Computed values

crystal & symmetry & theory & result \\
\hline
orthorhombic InAuSb$_2$ & Pmm2, #25 & r2SCAN & cell volume V (4 atoms) 100.8 Å³; volume per atom 25.19 Å³ \\
tetragonal BaSrLuTaO$_6$ & I$\bar{4}$, #82 & r2SCAN & volume of the unit cell (Z = 2) 285.2 Å³ \\
Cd2SSe & P63mc & PET-MAD-S 1.6 (machine-learned potential) & unit-cell volume 216.2 Å³; number of formula units Z 2 \\
cubic In$_3$Ga & Pm$\bar{3}$m, #221 & r2SCAN & conventional cell volume 96.80 Å³; number of formula units Z 1 \\
orthorhombic CaMgAuAl & Amm2, #38 & r2SCAN & unit-cell volume 349.9 Å³; number of formula units Z 4 \\
CsCl-type MgPd & - & r2SCAN & conventional cell volume 31.40 Å³; number of atoms in the cell 2 \\
monoclinic LiSrVO$_4$ (lithium strontium vanadate) & C2/m, #12 & r2SCAN & unit cell volume (28 atoms) 360.4 Å³; volume per atom 12.87 Å³ \\
monoclinic CuMgAuO$_2$ & P2$_1$/c, #14 & r2SCAN & unit-cell volume 890.4 Å³; number of formula units Z 16 \\
Cs2S3 & Cmc21 & PBE & unit-cell volume 737.4 Å³; number of formula units Z 4 \\
SiO2 & P21/c & non-SCC DFTB (tight binding) & unit cell volume 1097 Å³; number of atoms in the cell 72 \\
Ti3Co2Ag & P4/mmm & PBEsol & unit cell volume 83.91 Å³; number of atoms in the cell 6 \\
cubic Sn$_3$Ge$_5$ & P$\bar{4}$3m, #215 & GFN1-xTB (tight binding) & unit-cell volume 216.8 Å³; number of formula units Z 1 \\